Calculated properties

Compound & Symmetry & Theory & Remark & ΔE (vs. I4/mmm phase) [meV atom⁻¹] \\
\hline
Mo2V & P-3m1, no. 164 & WC & doubtful: it includes the strain energy of another functional's geometry & 14.16 \\